Computed values

r2SCAN gives Ti5Mo4In (space group P4/mmm, tetragonal) a hull distance of 79 meV/atom, a cohesive energy (E_coh) of 4.94 eV per atom, an electronic density of states at the Fermi level N(EF) of 1.26 per eV per atom, a γ_bare of 29.7 mJ/(mol K²) and a crystallographic density Dx of 7.46 g/cc.

r2SCAN+rVV10 predicts that Rb2AgNbSe4 (space group Fddd, orthorhombic) has a vibrational entropy at 50 K of 78.4 J/(mol K), a vibrational entropy at 100 K of 168.0 J/(mol K), a vibrational entropy at 200 K of 285.6 J/(mol K), a vibrational entropy at 298 K of 360.0 J/(mol K), a vibrational entropy at 600 K of 496.8 J/(mol K) and a vibrational entropy at 1000 K of 597.6 J/(mol K).

Experimentally, CaSe (Fm-3m) has a heat capacity of 11.5 cal/(mol K) (298.15 K) and a standard entropy of 67 J/(mol K) (single crystal, 298 K). PBEsol gives rock-salt CaSe (space group Fm-3m) an average linear CTE at room temperature of 14.70 ×10⁻⁶ K⁻¹, a mode-averaged Grüneisen parameter at room temperature of 1.474, a Cp at room temperature of 48.48 J/(mol K) and a 298.15 K entropy of 69.60 J/(mol K).

r2SCAN+rVV10 predicts that PuMg2Bi2 (space group P-3m1, trigonal) has a hull distance of 0.0 meV/atom, a cohesive energy (E_coh) of 2.98 eV per atom, an electronic density of states at the Fermi level N(EF) of 0.37 per eV per atom, a γ_bare of 4.30 mJ/(mol K²), a crystallographic density Dx of 7.91 g/cc and a formation energy E_f calculated with spin–orbit coupling (SOC) of -0.425 eV per atom.

harmonic phonons (r2SCAN+U, with PBEsol+U's Born charges) gives Mg4VO5 (space group R-3m, rhombohedral) a r2SCAN+U harmonic constant-volume heat capacity at 298 K of 185 J/(mol K).

r2SCAN+rVV10 gives RbTl2(CO3)2 (space group P-1, triclinic) a hull distance of 60 meV/atom, a cohesive energy (E_coh) of 4.84 eV per atom, an electronic density of states at the Fermi level N(EF) of 0.15 per eV per atom, a γ_bare of 3.8 mJ/(mol K²), a crystallographic density Dx of 5.77 g/cc and a formation energy E_f calculated with spin–orbit coupling (SOC) of -1.359 eV per atom.

r2SCAN gives La3Cu2B2N3 (space group I4/mmm, tetragonal) a hull distance of 87 meV/atom, a cohesive energy (E_coh) of 5.65 eV per atom, an electronic density of states at the Fermi level N(EF) of 0.37 per eV per atom, a γ_bare of 8.7 mJ/(mol K²) and a crystallographic density Dx of 6.90 g/cc.

Measurements on NaBr (Fm-3m) find a linear thermal expansion coefficient of 41.8 10⁻⁶/K (300 K), a Grüneisen parameter of 1.56, a heat capacity of 51.38 J/(mol K) (298 K) and a standard entropy of 86.82 J/(mol K) (single crystal, 298.15 K, low-temperature calorimetry). PBEsol predicts that rock-salt NaBr has an average linear CTE at room temperature of 38.94 ×10⁻⁶ K⁻¹, a mode-averaged Grüneisen parameter at room temperature of 1.628, a Cp at room temperature of 51.36 J/(mol K) and a 298.15 K entropy of 86.30 J/(mol K).

r2SCAN gives TaZn2In (space group P4/mmm, tetragonal) a hull distance of 120 meV/atom, a cohesive energy (E_coh) of 3.32 eV per atom, an electronic density of states at the Fermi level N(EF) of 0.21 per eV per atom, a γ_bare of 2.00 mJ/(mol K²), a crystallographic density Dx of 10.71 g/cc and a formation energy E_f calculated with spin–orbit coupling (SOC) of 0.000 eV per atom.

r2SCAN predicts that Sr3MgPt8 (space group R3m, rhombohedral) has a hull distance of 34 meV/atom, a cohesive energy (E_coh) of 5.23 eV per atom, an electronic density of states at the Fermi level N(EF) of 0.54 per eV per atom, a γ_bare of 15.2 mJ/(mol K²), a crystallographic density Dx of 13.3 g/cc and a formation energy E_f calculated with spin–orbit coupling (SOC) of -0.825 eV per atom.

r2SCAN+U predicts that Ce4CI2Br3 (space group C2/m, monoclinic) has an electronic density of states at the Fermi level N(EF) of 0.39 per eV per atom, a γ_bare of 9.1 mJ/(mol K²), a crystallographic density Dx of 5.54 g/cc and a density of states at the Fermi level with spin-orbit coupling of 0.38 per eV per atom.

PBEsol+DMFT predicts that Ti2NbMoSe8 (space group Cm, monoclinic) (+1.5% (100) biaxial strain) has a coefficient of the T-linear term in the electronic heat capacity of 37.51 mJ/(mol K²).

r2SCAN+rVV10, harmonic, at constant volume predicts that Cu2NS4 (space group C2/m) has a Cv (r2SCAN, harmonic, T = 298 K) of 153.3 J/(mol K).

PBEsol+DMFT predicts that CoZn8 (space group P-62m) has a coefficient of the T-linear term in the electronic heat capacity of 16.686 mJ/(mol K²).

In experiments on Sn4P3 (R-3m), the density is 5.87 g/cm³ (As3Sn4 type, X-ray diffraction). r2SCAN gives Sn4P3 (space group R-3m, rhombohedral) a mass density at room temperature of 5.68 g/cc, a B_static of 53 GPa, a B(0 K) of 52 GPa, a B(300 K) of 49 GPa, a heat capacity at constant pressure (T = 300 K) of 172.2 J/(mol K) and a specific heat (300 K) of 0.303 J g⁻¹ K⁻¹.

r2SCAN gives Ir3InGa2 (space group P4/mmm, tetragonal) a hull distance of 14 meV/atom, a cohesive energy (E_coh) of 5.27 eV per atom, an electronic density of states at the Fermi level N(EF) of 0.29 per eV per atom, a γ_bare of 4.08 mJ/(mol K²), a crystallographic density Dx of 15.51 g/cc and a formation energy E_f calculated with spin–orbit coupling (SOC) of -0.333 eV per atom.

r2SCAN, quasi-harmonic to first order, at constant pressure, with the electrons' part, if any predicts that BaCuN (space group C2/c, monoclinic) has a heat capacity at constant pressure at room temperature (r2SCAN) of 66.9 J/(mol K).

Experiment gives Mn2Si (phase not stated) a density of 6.2 g/cm³ (288 K). r2SCAN predicts that Mn2Si (space group Pnma, orthorhombic) has a hull distance of 78 meV/atom, a cohesive energy (E_coh) of 3.98 eV per atom, an electronic density of states at the Fermi level N(EF) of 0.44 per eV per atom, a γ_bare of 3.12 mJ/(mol K²) and a crystallographic density Dx of 6.17 g/cc.

r2SCAN gives Sc2Pt3Si2 (space group Pbam) a hull distance of 0.0 meV/atom, a cohesive energy (E_coh) of 6.19 eV per atom, an electronic density of states at the Fermi level N(EF) of 0.17 per eV per atom, a γ_bare of 2.73 mJ/(mol K²), a crystallographic density Dx of 10.82 g/cc and a formation energy E_f calculated with spin–orbit coupling (SOC) of -1.259 eV per atom.

r2SCAN predicts that Sc2Zn5In (space group Amm2, orthorhombic) has a hull distance of 61 meV/atom, a cohesive energy (E_coh) of 2.54 eV per atom, an electronic density of states at the Fermi level N(EF) of 0.43 per eV per atom, a γ_bare of 8.00 mJ/(mol K²) and a crystallographic density Dx of 6.41 g/cc.

r2SCAN gives Ga2Al2N3As (space group Cmm2, orthorhombic) a lowest zone-center optical phonon frequency (negative if imaginary) of 134.5 cm⁻¹, an average linear CTE at room temperature of 4.946 ×10⁻⁶ K⁻¹, a mode-averaged Grüneisen parameter at room temperature of 0.942, a Cp at room temperature of 151.92 J/(mol K) and a 298.15 K entropy of 144.32 J/(mol K).

r2SCAN gives CaFe6Ge6 (space group Immm, orthorhombic) a hull distance of 25 meV/atom, a cohesive energy (E_coh) of 4.25 eV per atom, an electronic density of states at the Fermi level N(EF) of 0.23 per eV per atom, a γ_bare of 7.2 mJ/(mol K²) and a crystallographic density Dx of 7.28 g/cc.

r2SCAN predicts that CaBiRuO6 (space group P-31c, trigonal) has a vibrational entropy at 50 K of 15.3 J/(mol K), a vibrational entropy at 100 K of 47.7 J/(mol K), a vibrational entropy at 200 K of 119.7 J/(mol K), a vibrational entropy at 298 K of 182.7 J/(mol K), a vibrational entropy at 600 K of 318.6 J/(mol K) and a vibrational entropy at 1000 K of 428.4 J/(mol K).

r2SCAN+rVV10 gives β-TcCl3 a vibrational entropy at 50 K of 10.0 J/(mol K), a vibrational entropy at 100 K of 32.8 J/(mol K), a vibrational entropy at 200 K of 78.8 J/(mol K), a vibrational entropy at 298 K of 112.8 J/(mol K), a vibrational entropy at 600 K of 178.8 J/(mol K) and a vibrational entropy at 1000 K of 228.8 J/(mol K).

r2SCAN gives CaTa2Ru3 (space group P4/mmm, tetragonal) a hull distance of 0.0 meV/atom, a cohesive energy (E_coh) of 6.49 eV per atom, an electronic density of states at the Fermi level N(EF) of 0.28 per eV per atom, a γ_bare of 3.90 mJ/(mol K²), a crystallographic density Dx of 11.38 g/cc and a formation energy E_f calculated with spin–orbit coupling (SOC) of -0.349 eV per atom.

r2SCAN predicts that Rb2KHoF6 (space group P21/c) has a Cv(50 K) of 91 J/(mol K), a Cv(100 K) of 157 J/(mol K), a Cv(200 K) of 210 J/(mol K), a Cv(298 K) of 229 J/(mol K), a Cv(600 K) of 244 J/(mol K) and a Cv(1000 K) of 247 J/(mol K).

r2SCAN+rVV10 predicts that BaIrAs (space group P213, cubic) has a hull distance of 0.0 meV/atom, a cohesive energy (E_coh) of 5.21 eV per atom, an electronic density of states at the Fermi level N(EF) of 0.26 per eV per atom, a γ_bare of 1.83 mJ/(mol K²), a crystallographic density Dx of 9.07 g/cc and a formation energy E_f calculated with spin–orbit coupling (SOC) of -0.895 eV per atom.

r2SCAN+rVV10 gives LaAu2Bi (space group Fm-3m, cubic) a hull distance of 91 meV/atom, a cohesive energy (E_coh) of 4.31 eV per atom, an electronic density of states at the Fermi level N(EF) of 0.36 per eV per atom, a γ_bare of 3.44 mJ/(mol K²), a crystallographic density Dx of 12.65 g/cc and a formation energy E_f calculated with spin–orbit coupling (SOC) of -0.681 eV per atom.

r2SCAN+DMFT at 600 K with a fixed double counting predicts that V5P2N (space group Pbam, orthorhombic) has a share of the density of states projected onto magnetic ions at the poorer gap edge in dynamical mean-field theory (0 if there is no gap or a wide band sets it) of 0.00 % and an electronic heat capacity coefficient by DMFT of 10.64 mJ/(mol K²).

PBEsol+DMFT gives HfRuRhIn (space group P42/mmc, tetragonal) a coefficient of the T-linear term in the electronic heat capacity of 2.228 mJ/(mol K²).

r2SCAN gives Au4Zn3 (space group R-3, rhombohedral) a hull distance of 15 meV/atom, a cohesive energy (E_coh) of 2.78 eV per atom, an electronic density of states at the Fermi level N(EF) of 0.24 per eV per atom, a γ_bare of 3.99 mJ/(mol K²), a crystallographic density Dx of 14.62 g/cc and a formation energy E_f calculated with spin–orbit coupling (SOC) of -0.201 eV per atom.

PBEsol+DMFT gives MnFeAl3 (space group Cmcm) a coefficient of the T-linear term in the electronic heat capacity of 43.355 mJ/(mol K²).